[r2SCAN meta-GGA] Cr(Se2O5)(SeO4) in Cc: total spin moment = 2.00 μB/formula unit
[r2SCAN meta-GGA] Nb3AsSe3 in P63/m: total spin moment = 0.00 μB/formula unit
[r2SCAN meta-GGA] NbMnZn2O6 in P1, #1 (remark: other calculations of this phase find no net moment): total spin moment = 4.0 μB/formula unit
[r²SCAN+U] WBO3 in P63/m: total spin moment = 0.00 μB/formula unit
[DFT (PBE)] L10 PdNi: total spin moment = 1.1 μB/formula unit
[r2SCAN meta-GGA] In3Na2Cs3Br12 in P-4m2, #115: total spin moment = 0.00 μB/formula unit
[optPBE-vdW] FeCuMg2O3Se in P4/nmm, #129 (remark: another spin order may be lower): total spin moment = 3.44 μB/formula unit
[r²SCAN+rVV10] skutterudite Ru4EuSb12: total spin moment = 6.26 μB/formula unit